formula; symmetry; system; theory; remark; result
Li2AgSn2; I41/amd; holes; r2SCAN+SOC; The undoped crystal's own electrons and holes change the coefficient by 10 μV/K or more up to 10²¹ per cm³ at 300 K, up to 10²¹ at 600 K and up to 10²¹ at 900 K, and the second set's often at heavier doping and lower temperature too. Those values hang on the overlap, and on giving electrons and holes the same relaxation time. r2SCAN can close a real gap; "highest power factor normalised by the relaxation time at room temperature 1.3 ×10¹⁰ W/(m K² s); highest power factor normalised by the relaxation time at 900 K 7.9 ×10¹⁰ W/(m K² s)"
InSr2F7; P21/c; holes; HSE06+SOC; The holes are so heavy that they may hop rather than move in bands, which the calculation assumes; "highest power factor normalised by the relaxation time at 600 K 1.8 ×10¹⁰ W/(m K² s); highest power factor normalised by the relaxation time at 900 K 2.2 ×10¹⁰ W/(m K² s)"
anti-La2O3-type Mg3Sb2; -; conduction electrons; r2SCAN+SOC; The undoped crystal's own electrons and holes change the coefficient by 10 μV/K or more up to 10¹⁸ per cm³ at 600 K and up to 10¹⁹ at 900 K, and the second set's often at heavier doping and lower temperature too. Those values hang on the gap, and on giving electrons and holes the same relaxation time. r2SCAN usually makes a gap too narrow. HSE06 gives these bands a gap of 0.48 eV; "highest power factor normalised by the relaxation time at room temperature 18 ×10¹⁰ W/(m K² s); highest power factor normalised by the relaxation time at 600 K 57 ×10¹⁰ W/(m K² s); highest power factor normalised by the relaxation time at 900 K 97 ×10¹⁰ W/(m K² s)"
ZnOHF; Pnma; holes; HSE06+SOC; -; "highest power factor normalised by the relaxation time at room temperature 14 ×10¹⁰ W/(m K² s); highest power factor normalised by the relaxation time at 600 K 31 ×10¹⁰ W/(m K² s); highest power factor normalised by the relaxation time at 900 K 43 ×10¹⁰ W/(m K² s)"
kesterite-type SnMgCu2Se4; -; holes; HSE06+SOC; -; (S²σ/τ)_max at room temperature subject to abs(S) ≥ 100 μV/K 9.3 ×10¹⁰ W/(m K² s)
GeAsP; P21; holes; r2SCAN+SOC; The undoped crystal's own electrons and holes change the coefficient by 10 μV/K or more up to 10¹⁸ per cm³ at 900 K, and the second set's often at heavier doping and lower temperature too. Those values hang on the gap, and on giving electrons and holes the same relaxation time. r2SCAN usually makes a gap too narrow. HSE06 gives these bands a gap of 1.42 eV; "highest power factor normalised by the relaxation time at room temperature 20 ×10¹⁰ W/(m K² s); highest power factor normalised by the relaxation time at 600 K 52 ×10¹⁰ W/(m K² s); highest power factor normalised by the relaxation time at 900 K 87 ×10¹⁰ W/(m K² s)"
Zn5TeSe4; R3m; electrons; r2SCAN+SOC; The undoped crystal's own electrons and holes change the coefficient by 10 μV/K or more up to 10¹⁸ per cm³ at 900 K, and the second set's often at heavier doping and lower temperature too. Those values hang on the gap, and on giving electrons and holes the same relaxation time. r2SCAN usually makes a gap too narrow. HSE06 gives these bands a gap of 1.17 eV; "highest power factor normalised by the relaxation time at room temperature 1.4 ×10¹⁰ W/(m K² s); highest power factor normalised by the relaxation time at 600 K 3.8 ×10¹⁰ W/(m K² s); highest power factor normalised by the relaxation time at 900 K 6.8 ×10¹⁰ W/(m K² s)"
MgBa2B6O12; R-3; conduction electrons; HSE06+SOC; -; "(S²σ/τ)_max at room temperature subject to abs(S) ≥ 100 μV/K 3.1 ×10¹⁰ W/(m K² s); (S²σ/τ)_max at T = 600 K subject to abs(S) ≥ 100 μV/K 8.2 ×10¹⁰ W/(m K² s); (S²σ/τ)_max at T = 900 K subject to abs(S) ≥ 100 μV/K 18 ×10¹⁰ W/(m K² s)"
Al2InN3; Cc; holes; r2SCAN+SOC; -; "highest power factor normalised by the relaxation time at room temperature 18 ×10¹⁰ W/(m K² s); highest power factor normalised by the relaxation time at 600 K 39 ×10¹⁰ W/(m K² s); highest power factor normalised by the relaxation time at 900 K 52 ×10¹⁰ W/(m K² s)"
Ba2YTaO6; Fm-3m; electrons; r2SCAN+SOC; -; (S²σ/τ)_max at room temperature subject to abs(S) ≥ 100 μV/K 18 ×10¹⁰ W/(m K² s)
SnInSbSe; R3m; holes; r2SCAN+SOC; The undoped crystal's own electrons and holes change the coefficient by 10 μV/K or more up to 10²⁰ per cm³ at 300 K, up to 10²⁰ at 600 K and up to 10²¹ at 900 K, and the second set's often at heavier doping and lower temperature too. Those values hang on the overlap, and on giving electrons and holes the same relaxation time. r2SCAN can close a real gap. HSE06 gives these bands no gap; "highest power factor normalised by the relaxation time at room temperature 4.3 ×10¹⁰ W/(m K² s); highest power factor normalised by the relaxation time at 600 K 13 ×10¹⁰ W/(m K² s); highest power factor normalised by the relaxation time at 900 K 22 ×10¹⁰ W/(m K² s)"
C2H18N8O8P2; P-1; holes; HSE06+SOC; -; "highest power factor normalised by the relaxation time at room temperature 7.6 ×10¹⁰ W/(m K² s); highest power factor normalised by the relaxation time at 600 K 12 ×10¹⁰ W/(m K² s); highest power factor normalised by the relaxation time at 900 K 13 ×10¹⁰ W/(m K² s)"
β-VNaO3; Pnma; conduction electrons; HSE06+SOC; The electrons are so heavy that they may hop rather than move in bands, which the calculation assumes; "highest power factor normalised by the relaxation time at room temperature 19 ×10¹⁰ W/(m K² s); highest power factor normalised by the relaxation time at 600 K 31 ×10¹⁰ W/(m K² s); highest power factor normalised by the relaxation time at 900 K 35 ×10¹⁰ W/(m K² s)"
Ga2CuAsS2; I-4m2; conduction electrons; r2SCAN+SOC; The undoped crystal's own electrons and holes change the coefficient by 10 μV/K or more up to 10¹⁸ per cm³ at 600 K and up to 10¹⁹ at 900 K, and the second set's often at heavier doping and lower temperature too. Those values hang on the gap, and on giving electrons and holes the same relaxation time. r2SCAN usually makes a gap too narrow. HSE06 gives these bands a gap of 1.14 eV; "highest power factor normalised by the relaxation time at room temperature 1.3 ×10¹⁰ W/(m K² s); highest power factor normalised by the relaxation time at 600 K 5.8 ×10¹⁰ W/(m K² s); highest power factor normalised by the relaxation time at 900 K 18 ×10¹⁰ W/(m K² s)"
Al2GaN3; Cc; conduction electrons; HSE06+SOC; -; "highest power factor normalised by the relaxation time at room temperature 9.4 ×10¹⁰ W/(m K² s); highest power factor normalised by the relaxation time at 600 K 28 ×10¹⁰ W/(m K² s); highest power factor normalised by the relaxation time at 900 K 52 ×10¹⁰ W/(m K² s)"
VInMg2N4; Pmn21; conduction electrons; HSE06+SOC; -; "highest power factor normalised by the relaxation time at room temperature 17 ×10¹⁰ W/(m K² s); highest power factor normalised by the relaxation time at 600 K 34 ×10¹⁰ W/(m K² s); highest power factor normalised by the relaxation time at 900 K 42 ×10¹⁰ W/(m K² s)"
SrAu2O4; I41/a; electrons; r2SCAN+SOC; -; "highest power factor normalised by the relaxation time at room temperature 8.8 ×10¹⁰ W/(m K² s); highest power factor normalised by the relaxation time at 600 K 16 ×10¹⁰ W/(m K² s); highest power factor normalised by the relaxation time at 900 K 17 ×10¹⁰ W/(m K² s)"
Ba2Cu2O3; C2/m; electrons; r2SCAN+SOC; -; (S²σ/τ)_max at room temperature subject to abs(S) ≥ 100 μV/K 5.1 ×10¹⁰ W/(m K² s)
Ga5AgSe4S4; P-42m; conduction electrons; HSE06+SOC; -; "highest power factor normalised by the relaxation time at room temperature 4.2 ×10¹⁰ W/(m K² s); highest power factor normalised by the relaxation time at 600 K 15 ×10¹⁰ W/(m K² s); highest power factor normalised by the relaxation time at 900 K 29 ×10¹⁰ W/(m K² s)"
SrLa2Se4; I-42d; holes; HSE06+SOC; -; "highest power factor normalised by the relaxation time at room temperature 9.3 ×10¹⁰ W/(m K² s); highest power factor normalised by the relaxation time at 600 K 25 ×10¹⁰ W/(m K² s); highest power factor normalised by the relaxation time at 900 K 36 ×10¹⁰ W/(m K² s)"
cubic GaKRb2F6; -; conduction electrons; HSE06+SOC; -; "highest power factor normalised by the relaxation time at room temperature 3.0 ×10¹⁰ W/(m K² s); highest power factor normalised by the relaxation time at 600 K 8.3 ×10¹⁰ W/(m K² s); highest power factor normalised by the relaxation time at 900 K 15 ×10¹⁰ W/(m K² s)"
Ba3SeS2; Immm; conduction electrons; HSE06+SOC; -; "highest power factor normalised by the relaxation time at room temperature 10 ×10¹⁰ W/(m K² s); highest power factor normalised by the relaxation time at 600 K 28 ×10¹⁰ W/(m K² s); highest power factor normalised by the relaxation time at 900 K 50 ×10¹⁰ W/(m K² s)"
LiSi2N3; Cmc21; holes; r2SCAN+SOC; -; "highest power factor normalised by the relaxation time at room temperature 20 ×10¹⁰ W/(m K² s); highest power factor normalised by the relaxation time at 600 K 44 ×10¹⁰ W/(m K² s); highest power factor normalised by the relaxation time at 900 K 61 ×10¹⁰ W/(m K² s)"
hexagonal Ga2S3; P61; holes; r2SCAN+SOC; -; "highest power factor normalised by the relaxation time at room temperature 11 ×10¹⁰ W/(m K² s); highest power factor normalised by the relaxation time at 600 K 18 ×10¹⁰ W/(m K² s); highest power factor normalised by the relaxation time at 900 K 20 ×10¹⁰ W/(m K² s)"